When Mo$_2$Ti$_3$Hf$_3$N$_4$ [C2, no. 5] is calculated with PET-OMAD-S (machine-learned potential), the unit cell volume is 318.7 Å³ and the number of formula units Z is 2. When LuHoS$_3$ [R3, no. 146] is calculated with r²SCAN, the unit cell volume (hexagonal axes) is 759.6 Å³ and the number of atoms in the cell is 30. When CaAs$_2$ [Pnma, no. 62] is calculated with r²SCAN, the unit cell volume (12 atoms) is 277.7 Å³. We ran PET-MAD-S 1.6 (machine-learned potential) on chalcopyrite InCuS$_2$ and found that its unit cell volume is 339.4 Å³ and its number of formula units Z is 4. When CuAlGe2As4 [I-4] is calculated with HSE06, the unit cell volume is 355.8 Å³ and the number of formula units Z is 2. When Li$_3$SbTe$_4$ [Pm$\bar{3}$m, no. 221] is calculated with GGA-PBEsol, the unit cell volume (8 atoms) is 203.6 Å³ and the volume per atom is 25.46 Å³. When KCuMnS2 [I-4m2] is calculated with GGA-PBE, the unit cell volume (10 atoms) is 205.1 Å³ and the volume per atom is 20.51 Å³. We ran r²SCAN on BaGeSiH [P4/nmm] and found that its unit cell volume is 171.9 Å³, its number of formula units Z is 2 and its volume per atom is 21.49 Å³. We ran r²SCAN on Li7Nb12S24 [P-1] and found that its unit cell volume is 765.4 Å³ and its number of atoms in the cell is 43. When Ga$_5$Al$_3$Ca$_2$ [Amm2, no. 38] is calculated with r2SCAN+SOC, the unit cell volume (20 atoms) is 408.6 Å³. When TiIn$_6$CdNa$_8$S$_{16}$ [P2/m, no. 10] is calculated with HSE06, the unit cell volume is 666.2 Å³ and the number of formula units Z is 1. When CdHgS2 [P-4m2] is calculated with GGA-PBEsol, the unit cell volume (4 atoms) is 100.4 Å³. We ran GGA-PBE on Ni$_4$Sc$_5$Si$_2$P$_4$ [Immm, no. 71] and found that its unit cell volume is 444.9 Å³ and its number of formula units Z is 2. When La$_4$Ba$_2$As$_3$N$_2$ [I4/mmm, no. 139] is calculated with PET-MAD-S 1.6 (machine-learned potential), the unit cell volume is 620.3 Å³, the number of atoms in the cell is 22 and the volume per atom is 28.19 Å³. We ran r2SCAN+U on SrCoPaO5 [C2/c] and found that its unit cell volume is 500.5 Å³ and its number of formula units Z is 4. When Sn$_3$AgBa [I4mm, no. 107] is calculated with GGA-PBEsol, the unit cell volume (10 atoms) is 280.0 Å³. We ran PET-OMat-S (machine-learned potential) on Co$_2$MnGe [Cmmm, no. 65] and found that its unit cell volume is 95.36 Å³, its number of atoms in the cell is 8 and its volume per atom is 11.92 Å³. When AuPt$_2$Ti$_5$C$_4$ [P$\bar{3}$m1, no. 164] is calculated with r²SCAN, the unit cell volume is 147.2 Å³, the number of atoms in the cell is 12 and the volume per atom is 12.27 Å³. We ran GGA-PBE on w-AlN and found that its unit cell volume is 42.52 Å³ and its number of formula units Z is 2. When NiPtSi$_2$ [Pmn2$_1$, no. 31] is calculated with GGA-PBEsol, the unit cell volume is 107.5 Å³, the number of formula units Z is 2 and the volume per atom is 13.44 Å³. When Tl$_3$SeF [P2$_1$/m, no. 11] is calculated with GGA-PBEsol, the unit cell volume is 270.1 Å³, the number of formula units Z is 2 and the volume per atom is 27.01 Å³. We ran GGA-PBEsol on NiGe [F$\bar{4}$3m, no. 216] and found that its unit cell volume is 144.1 Å³ and its number of atoms in the cell is 8. We ran PET-MAD-S 1.6 (machine-learned potential) on Au$_4$PdSr [P$\bar{6}$m2, no. 187] and found that its unit cell volume is 125.3 Å³ and its number of formula units Z is 1. When SrBi2O4 [C2/m] is calculated with CHGNet 0.3.0 (machine-learned potential), the unit cell volume (14 atoms) is 269.1 Å³. We ran MACE-MPA-0 (machine-learned potential) on Pd$_3$V$_4$ [P6/mmm, no. 191] and found that its unit cell volume (Z = 1) is 102.9 Å³. We ran PET-MAD-S 1.6 (machine-learned potential) on Pt6Ag2B [Fm-3m] and found that its unit cell volume is 543.8 Å³, its number of formula units Z is 4 and its volume per atom is 15.11 Å³. When ZnCsP [P6$_3$/mmc, no. 194] is calculated with r²SCAN, the unit cell volume is 169.9 Å³ and the number of formula units Z is 2. We ran GGA-PBEsol on Li2Ga2Se3S [Fmm2] and found that its unit cell volume (32 atoms) is 634.8 Å³. When GaY$_2$As [Cmcm, no. 63] is calculated with GGA-PBEsol, the unit cell volume is 378.9 Å³, the number of atoms in the cell is 16 and the volume per atom is 23.68 Å³. We ran PET-OMat-S (machine-learned potential) on GaInPAs [Pmn2$_1$, no. 31] and found that its unit cell volume (8 atoms) is 200.6 Å³ and its volume per atom is 25.07 Å³. When TlCl [Pm$\bar{3}$m, no. 221] is calculated with r2SCANh, the unit cell volume (Z = 1) is 56.56 Å³ and the volume per atom is 28.28 Å³. We ran r2SCAN+rVV10 on ZrBr [R-3m] and found that its unit cell volume (hexagonal axes) is 301.1 Å³ and its number of formula units Z is 6.